Calculated properties

1. CaGdCuSe2S (Cmcm): DFT (r2SCAN) unsigned quadrupole coupling constant (QCC) of Gd 50.3 MHz, Gd NQR frequency ν<sub>NQR</sub> (highest line) 25.2 MHz, EFG V<sub>zz</sub> (Cu) 0.21 ×10²¹ V/m², EFG asymmetry (Cu) 0.23, unsigned quadrupole coupling constant (QCC) of Cu 1.10 MHz, Cu NQR frequency ν<sub>NQR</sub> (highest line) 0.553 MHz